| Formula | Space group | Method | Result |
|---|---|---|---|
| cubic Sc4CoPd3 | Im-3m | DFT (r2SCAN) | volume of the conventional unit cell 279.0 Å³; number of atoms in the cell 16; volume per atom 17.44 Å³ |
| LaYS3 | Cmc21 | r²SCAN+rVV10 | unit cell volume (Z = 4) 480.4 Å³; volume per atom 24.02 Å³ |
| cubic IrPt7 | Fm-3m | DFT-PBEsol | volume of the conventional unit cell 477.2 Å³; number of atoms in the cell 32 |
| B2 YZn | Pm-3m | optB88-vdW | unit-cell volume (2 atoms) 45.49 Å³; volume per atom 22.74 Å³ |
| tetragonal magnesium thioaluminate | I-4 | hybrid DFT (HSE06) | unit cell volume 309.9 Å³; number of atoms in the cell 14 |
| trigonal Ga3N2P | P3m1 | DFT-PBEsol | volume of the unit cell 167.5 Å³; number of formula units Z 2 |
| rhombohedral W3Mo3SnGe | R3 | DFT (r2SCAN) | cell volume V (hexagonal axes) 381.4 Å³; number of formula units Z 3 |
| orthorhombic indium orthovanadate | Pnc2 | DFT (r2SCAN) | cell volume V 136.7 Å³; number of atoms in the cell 12 |
| tetragonal TaMoCo | I4mm | DFT-PBEsol | cell volume (Z = 2) 87.25 Å³ |
| rhombohedral BaCaBiTaO6 | R3 | MACE-MPA-0+D3(BJ) (machine-learned potential) | cell volume V (hexagonal axes) 456.3 Å³; number of atoms in the cell 30; volume per atom 15.21 Å³ |
| InVI3 | R-3 | r²SCAN+rVV10 | volume of the conventional unit cell (hexagonal axes, Z = 6) 1102 Å³ |
| Bi26ThTe11Se8S3 | R3 | vdW-DF-cx | unit cell volume (hexagonal axes) 4670 Å³; number of formula units Z 3; volume per atom 31.77 Å³ |
| VTiCN | R-3m | SevenNet-l3i5 (machine-learned potential) | unit cell volume (hexagonal axes, 24 atoms) 222.6 Å³ |
| tetragonal HgCd4STe4 | I-4 | DFT-PBEsol | conventional cell volume 642.7 Å³; number of formula units Z 2; volume per atom 32.14 Å³ |
| tetragonal SrTiO3 | I4/mcm | WC | unit cell volume 236.1 Å³; number of formula units Z 4 |
| trigonal Al3P2As | P3m1 | GFN1-xTB (tight binding) | cell volume (6 atoms) 128.7 Å³; volume per atom 21.45 Å³ |
| orthorhombic Sr2Hg | Pnma | DFT (r2SCAN) | cell volume (Z = 4) 460.3 Å³; volume per atom 38.36 Å³ |
| monoclinic Fe2NbS3 | P2_1/m | r²SCAN+rVV10 | unit cell volume 219.8 Å³; number of formula units Z 2 |
| trigonal NiAuIn2 | P-3m1 | r²SCAN+rVV10 | volume of the unit cell (Z = 1) 77.44 Å³ |
| hexagonal Ta2Ti | P6_3/mmc | DFT (r2SCAN) | unit cell volume 107.1 Å³; number of atoms in the cell 6 |
| trigonal Ga3NAs2 | P3m1 | DFT-PBEsol | conventional cell volume 224.2 Å³; number of formula units Z 2 |
| tetragonal Mn2CoB2 | P4/mbm | r²SCAN+rVV10 | unit cell volume (10 atoms) 90.10 Å³ |
| orthorhombic WNb2CN2 | Immm | DFT-PBEsol | unit cell volume 127.7 Å³; number of atoms in the cell 12 |
| PdF2-type cobaltous fluoride | - | r²SCAN+U | cell volume V (12 atoms) 128.6 Å³ |